Na₂S (space group P6₃/mmc, hexagonal) by r2SCAN+rVV10 → density 2.19 g/cm³, energy above competing phases 86 meV/atom, cohesive energy 2.97 eV/atom; vs experimental value: Na2S (Fm-3m): density 1.9 g/cm³, cohesive energy 2.94 eV per atom (heats of formation)
Ba₂Au₁₇ (space group R3̄m, rhombohedral) by a learned potential, quasi-harmonic to first order, on a structure that the potential relaxed and DFT didn't → thermal expansion along c at 300 K by a learned potential 14.8 10⁻⁶/K
LiTcO₄ (space group P2/c, monoclinic) by DD-r2SCANH with spin-orbit coupling → calculated band gap 3.7 eV
LaTcPO (space group P4/nmm, tetragonal) by r2SCAN meta-GGA (remark: the magnetic order is undecided) → magnetic moment 0.1 μB per atom